1. BaMg₁₀Zn₂ [Fmmm]: r2SCAN meta-GGA cell volume (Z = 4) 1218 Å³
2. GaOSc₃ [Pm3̄m]: HSE06 hybrid DFT unit-cell volume (5 atoms) 81.50 Å³, volume per atom 16.30 Å³
3. PtGe3S4Se2Te2 [P1]: HSE06+D3(BJ) cell volume V 250.8 Å³, number of formula units Z 1
4. Cl₂Pd [Pnnm]: GGA-PBE unit cell volume (Z = 2) 193.9 Å³
5. AgC₆F₅ [Cmcm]: PET-MAD-S 1.6+D3(BJ) (machine-learned potential) volume of the conventional unit cell 612.8 Å³, number of atoms in the cell 48, volume per atom 12.77 Å³
6. F₆LaSc [Fm3̄m]: GGA-PBEsol volume of the conventional unit cell 650.3 Å³, number of atoms in the cell 32
7. F₆IrK₂ [P3̄m1]: SevenNet-0 (machine-learned potential) unit cell volume (9 atoms) 142.6 Å³
8. CSiZr₂ [R3̄m]: GGA-PBE cell volume (hexagonal axes, Z = 3) 194.6 Å³
9. Cd₅HgSTe₅ [P3m1]: GGA-PBEsol volume of the unit cell (12 atoms) 390.9 Å³, volume per atom 32.58 Å³
10. AuBr₄Cl₂Cs₂Cu [I4/mmm]: GGA-PBEsol cell volume 602.8 Å³, number of atoms in the cell 20
11. GaAl [R-3m]: GGA-PBE cell volume (hexagonal axes) 105.3 Å³, number of formula units Z 3
12. O₃TiV [R3̄]: r2SCANh cell volume (hexagonal axes) 309.9 Å³, number of atoms in the cell 30
13. B2 BrRb: GGA-PBEsol unit-cell volume 68.17 Å³, number of atoms in the cell 2
14. Ag₃BrS [R3]: r2SCAN meta-GGA volume of the unit cell (hexagonal axes) 335.4 Å³, number of atoms in the cell 15, volume per atom 22.36 Å³
15. 1T-HfSe₂ [P3̄m1]: r2SCAN+D3(BJ) conventional cell volume 75.64 Å³, number of atoms in the cell 3
16. Mo₂Ta₃Ti [P4/mmm]: HSE06 hybrid DFT cell volume V 101.6 Å³, number of atoms in the cell 6